Simulation summary

Calculations on hole carriers in rhombohedral NaDySe₂ [R-3m] with r²SCAN with spin–orbit coupling yield an absolute Seebeck coefficient S(T = 900 K) at doping level N = 1e+18 cm⁻³ of 672 μV/K, an absolute Seebeck coefficient S(T = 900 K) at doping level N = 1e+19 cm⁻³ of 474 μV/K, an absolute Seebeck coefficient S(T = 900 K) at doping level N = 1e+20 cm⁻³ of 284 μV/K and an absolute Seebeck coefficient S(T = 900 K) at doping level N = 1e+21 cm⁻³ of 124 μV/K.
Calculations on hexagonal Rb₂ThSi₃O₉ [P6₃/m] with r²SCAN shifted to the HSE06 gap yield a n(E ⊥ c) at 589 nm of 1.62 and an index of refraction along c at a wavelength of 589 nm of 1.64.
Calculations on orthorhombic BaGe₅ [Imma] with r2SCAN meta-GGA yield a ⟨ε_2^inter⟩ (800–2500 nm) of 19.
With MACE-MPA-0 (machine-learned potential), we obtain for orthorhombic Ga₂B₄AsSb₅ [Pmm2] a bulk modulus of 89 GPa.
With r2SCAN meta-GGA, we obtain for Ir-193 Moessbauer spectrometry of double perovskite LiSm₂IrO₆ an Ir isomer shift relative to Ir metal of 0.08 mm/s.
With r2SCAN meta-GGA, we obtain for orthorhombic Ca₂Ag₂Al [Immm] a volume of 23.9 A^3/atom.
With r2SCAN meta-GGA, we obtain for monoclinic MgRhAu [Cm] a ⟨q_Bader⟩(Mg) of 1.61 e, a ⟨q_Bader⟩(Rh) of -0.83 e and a ⟨q_Bader⟩(Au) of -0.78 e.
With vdW-DF-cx, we obtain for ReWMo2Se8 [Imm2] a computed VBM–CBM gap of 0.00 eV.
Calculations on tetragonal La₂N [P4/mmm] (on the lattice of La2O) with WC yield a DOS within ~0.2 eV of E_F of 0.715 states/eV per atom and an average band velocity magnitude at E_F of 5.007 10⁵ m/s.
Calculations on tetragonal Fe₂PaVO₈ [I-4m2] with HSE06 hybrid DFT yield a computed VBM–CBM gap of 1.88 eV.
Calculations on orthorhombic rubidium peroxide [Immm] with r2SCAN meta-GGA yield a convex hull distance ΔE_hull of 0.0 meV atom⁻¹, an energy of cohesion of 2.92 eV per atom and a D_calc of 3.81 g/cm3. Experiment gives it a density of 3.65 g/cm³ (orthorhombic).
Calculations on GeMoO5 [P4/n] with HSE06 hybrid DFT yield a computed VBM–CBM gap of 4.06 eV.
Calculations on a (102) slab of monoclinic AcAgSe₂ [P2₁/c] with r2SCAN meta-GGA yield a valence band maximum below the vacuum level of 4.65 eV.
Calculations on monoclinic Ba₂Mg₃Sn₄ [C2/m] with r2SCAN meta-GGA yield a density of states at the Fermi level with spin-orbit coupling of 0.30 per eV per atom.
Calculations on ZrPd₃ in contact with O-terminated diamond(100) with r²SCAN with HSE06 band edges (remark: this method failed its lab check) yield an electron barrier height of 3.27 eV and a hole barrier height of 2.03 eV.
Calculations on Tutton salt Cs₂Mg(SO₄)₂·6H₂O with r²SCAN shifted to the HSE06 gap yield a static refractive index n(0) of 1.51, an electronic contribution to the dielectric constant of 2.27, a refractive index at 589 nm of 1.52, a zero-frequency electronic birefringence Δn(0) of 0.010, a double refraction for 589 nm light of 0.010 and an Abbe number (ν_d) of 82. Measurements on Cs2Mg(SO4)2·6H2O (P21/c) find a refractive index of 1.4892 (single crystal, at 656 nm, greatest principal value).
With r²SCAN+rVV10, we obtain for C20H13Br2P [P-1] a m*_DOS (electrons) of 3.1 m₀, an effective density of states in the conduction band at room temperature of 1.4e+20 cm^-3, a gap to the next-higher conduction band of 0.12 eV, an effective hole mass of 10 m₀, a m_h* (DOS) of 7.3 m₀ and an effective density of states for holes at room temperature of 4.9e+20 cm^-3.
With r2SCAN meta-GGA, we obtain for monoclinic SrZn₂F₆ [C2/m] (-2.4% biaxial strain in the (001) plane) a static ε_r of 7.5.
Calculations on hole carriers in tetragonal Ag₂MgSiS₄ [I-42m] with r²SCAN with spin–orbit coupling yield an absolute Seebeck coefficient S(T = 900 K) at doping level N = 1e+18 cm⁻³ of 780 μV/K, an absolute Seebeck coefficient S(T = 900 K) at doping level N = 1e+19 cm⁻³ of 582 μV/K, an absolute Seebeck coefficient S(T = 900 K) at doping level N = 1e+20 cm⁻³ of 385 μV/K and an absolute Seebeck coefficient S(T = 900 K) at doping level N = 1e+21 cm⁻³ of 196 μV/K.
With r²SCANh, of the electrons alone, at long wavelengths, we obtain for alpha-Ga₄GeO₈ a birefringence δ of 0.072 and a refractive index (RI) of 1.862.
Calculations on cubic Ni₂CuSn [Fm-3m] with r2SCAN meta-GGA yield an occupation n_3d per Ni atom of 9.0, a centre of gravity of the occupied Ni 3d states with respect to the Fermi energy of -1.85 eV, an occupation n_3d per Cu atom of 9.8, a centre of gravity of the occupied Cu 3d states with respect to the Fermi energy of -3.05 eV, an occupation n_5s per Sn atom of 1.4 and a centre of gravity of the occupied Sn 5s states with respect to the Fermi energy of -8.78 eV.
Calculations on hole carriers in tetragonal AgBiCr₄O₁₄ [I4] with HSE06 with spin–orbit coupling (remark: The holes are so heavy that they may hop rather than move in bands, which the calculation assumes) yield an absolute Seebeck coefficient S(T = 900 K) at doping level N = 1e+18 cm⁻³ of 812 μV/K, an absolute Seebeck coefficient S(T = 900 K) at doping level N = 1e+19 cm⁻³ of 614 μV/K, an absolute Seebeck coefficient S(T = 900 K) at doping level N = 1e+20 cm⁻³ of 415 μV/K and an absolute Seebeck coefficient S(T = 900 K) at doping level N = 1e+21 cm⁻³ of 215 μV/K.
Calculations on monoclinic K₂U₂TiTe₆ [C2/m] with r²SCAN+rVV10 yield a centre of gravity of the occupied Ti 3d states with respect to the Fermi energy of -1.95 eV, an occupation n_5s per Te atom of 1.7, a centre of gravity of the occupied Te 5s states with respect to the Fermi energy of -11.00 eV, an occupation n_5p per Te atom of 4.6 and a centre of gravity of the occupied Te 5p states with respect to the Fermi energy of -2.62 eV.
Calculations on Li5HF4 [R-3m] (+2% biaxial strain in the (0001) plane) with PET-MAD-S 1.6 (machine-learned potential) yield a volume of 8.3 A^3/atom.
Calculations on hexagonal Ta₃AlC₂ [P6₃/mmc] with r2SCAN meta-GGA yield an occupation n_5d per Ta atom of 3.9, a centre of gravity of the occupied Ta 5d states with respect to the Fermi energy of -3.99 eV, an occupation n_3p per Al atom of 2.2, a centre of gravity of the occupied Al 3p states with respect to the Fermi energy of -3.57 eV, an occupation n_2p per C atom of 3.3 and a centre of gravity of the occupied C 2p states with respect to the Fermi energy of -5.14 eV.
Calculations on monoclinic Cs₂Sr₂NpO₆ [C2/m] with r2SCAN meta-GGA yield a μ_0M_s of 0.050 T.
With r²SCAN+rVV10, we obtain for monoclinic C₃H₆BiI₂NS₂ [C2/c] a bulk modulus of 11 GPa.
With r2SCAN meta-GGA, we obtain for orthorhombic bismuth niobate [Cmc2₁] a main component V_zz of the EFG tensor at Bi of -21.0 ×10²¹ V/m², a η_Q(Bi) of 0.21, an absolute value of eQV_zz/h at the bismuth nucleus of 214 MHz, a position of the highest-frequency peak in the bismuth NQR spectrum of 35.5 MHz, a main component V_zz of the EFG tensor at Nb of 4.45 ×10²¹ V/m² and a η_Q(Nb) of 0.36.
Calculations on tetragonal MnFe₂PtN [P4/mmm] with r2SCAN meta-GGA yield a main component V_zz of the EFG tensor at Mn of -2.94 ×10²¹ V/m², a η_Q(Mn) of 0.00, an absolute value of eQV_zz/h at the manganese nucleus of 23.5 MHz, a position of the highest-frequency peak in the manganese NQR spectrum of 7.04 MHz, a main component V_zz of the EFG tensor at Fe of -5.18 ×10²¹ V/m² and a η_Q(Fe) of 0.54.
Calculations on monoclinic zinc dichromate [P2₁] with r2SCAN meta-GGA (remark: signs depend on the cell's orientation) yield an e14 coefficient of 0.01 C/m², an e16 coefficient of -0.01 C/m², an e21 coefficient of -0.30 C/m², an e22 coefficient of 0.21 C/m², an e23 coefficient of 0.05 C/m² and an e25 coefficient of 0.01 C/m².
With r2SCAN meta-GGA, we obtain for orthorhombic NbNiRh [Amm2] an occupation n_4d per Nb atom of 4.2, a centre of gravity of the occupied Nb 4d states with respect to the Fermi energy of -3.00 eV, an occupation n_3d per Ni atom of 8.8, a centre of gravity of the occupied Ni 3d states with respect to the Fermi energy of -1.96 eV, an occupation n_4d per Rh atom of 8.3 and a centre of gravity of the occupied Rh 4d states with respect to the Fermi energy of -3.21 eV.
With SCAN, we obtain for monoclinic PbSnSTe [P2/m] a volume of 29.0 A^3/atom.